DFT results

r2SCAN with spin–orbit coupling predicts that hole carriers in Cu3NbSeS3 (space group R3m, No. 160) has a thermoelectric power at 600 K and a carrier density of 1e+18 cm⁻³ of 685 uV/K, a thermoelectric power at 600 K and a carrier density of 1e+19 cm⁻³ of 487 uV/K, a thermoelectric power at 600 K and a carrier density of 1e+20 cm⁻³ of 294 uV/K and a thermoelectric power at 600 K and a carrier density of 1e+21 cm⁻³ of 128 uV/K.
HSE06 with spin–orbit coupling gives electrons in MgZnSe2 (space group R3m) a thermoelectric power at 600 K and a carrier density of 1e+18 cm⁻³ of -353 uV/K, a thermoelectric power at 600 K and a carrier density of 1e+19 cm⁻³ of -169 uV/K and a thermoelectric power at 600 K and a carrier density of 1e+20 cm⁻³ of -51 uV/K.